First-principles data

We ran GGA-PBEsol on CoPd3 (I4/mmm) and found that its unit cell volume is 109.5 Å³ and its number of formula units Z is 2.
When Al4As3P (P-43m) is calculated with PET-OMat-S+D3(BJ) (machine-learned potential), the unit cell volume (8 atoms) is 176.8 Å³.
When triclinic Na₂HPS₄ (P1, no. 1) is calculated with GGA-PBEsol, the unit cell volume is 177.6 Å³ and the number of atoms in the cell is 8.
When Mn2CoPo (P4/nmm) is calculated with r²SCAN, the unit cell volume is 164.8 Å³, the number of formula units Z is 2 and the volume per atom is 20.60 Å³.
We ran r²SCAN on trigonal Mo₂C (P-31m, no. 162) and found that its unit cell volume is 112.0 Å³ and its number of atoms in the cell is 9.
We ran r²SCAN on orthorhombic YZnGa (Imm2, no. 44) and found that its unit cell volume (12 atoms) is 240.4 Å³.
When tetragonal V₂Si (I4/mmm, no. 139) is calculated with r²SCAN, the unit cell volume is 77.37 Å³ and the number of formula units Z is 2.
When rhombohedral Lu₃GaO₆ (R-3, no. 148) is calculated with SevenNet-l3i5 (machine-learned potential), the unit cell volume (hexagonal axes, Z = 6) is 775.0 Å³ and the volume per atom is 12.92 Å³.
When trigonal Se is calculated with rev-vdW-DF2, the unit cell volume is 77.60 Å³ and the number of atoms in the cell is 3.
When orthorhombic ordered Ba₀.₂₅Ca₀.₇₅S (Cmmm, no. 65) is calculated with TPSS, the unit cell volume is 411.0 Å³ and the number of atoms in the cell is 16.
We ran r²SCAN on LaMgNiSn2 (P4/nmm) and found that its unit cell volume (10 atoms) is 231.6 Å³.
We ran rigid-ion Morse (force field) on monoclinic MgNi₂O₃ (C2/m, no. 12) and found that its unit cell volume is 111.6 Å³, its number of atoms in the cell is 12 and its volume per atom is 9.302 Å³.
When tetragonal Rb₂ZrBr₅Cl (I4mm, no. 107) is calculated with MS1, the unit cell volume (Z = 2) is 643.9 Å³.
When orthorhombic GaAlAs₂ (Pmm2, no. 25) is calculated with r2SCAN-L, the unit cell volume is 275.0 Å³ and the number of formula units Z is 3.
We ran r²SCAN on tetragonal LaO₂ (I4₁/amd, no. 141) and found that its unit cell volume (12 atoms) is 247.8 Å³.
We ran r2SCAN+rVV10 on CdIn2SnTe4 (I222) and found that its unit cell volume (Z = 2) is 482.6 Å³ and its volume per atom is 30.16 Å³.